According to r2SCAN+U+rVV10, rhombohedral Hg3CrO2F6 in R-3m, #166 has a volume of the conventional unit cell (hexagonal axes) of 497.9 Å³ and a number of formula units Z of 3.